Compound, Symmetry, Case, Functional, Zero-phonon line for hole capture in charge state 0 [eV], E_rel (h⁺ capture at q = 0) [eV], avg. phonon energy (h⁺ capture at q = 0) [meV], "HR factor S, lower limit (h⁺ capture, charge state 0)", "ΔEb (classical, nonradiative hole capture, q = 0) [eV]", "Free-to-bound emission peak (radiative hole capture, initial q = 0) [eV]"
Rb2Cd(SeO3)2, No. 166, Cd_Rb center, r2SCAN with HSE06 band edges, 2.91, 1.22, 34, 36.4, 0.58, 1.68